Compound	Symmetry	Method	Widening of HSE06's gap by G0W0 [eV]
Al5Sb3Te3	Pmm2	derived from G0W0@HSE06	0.53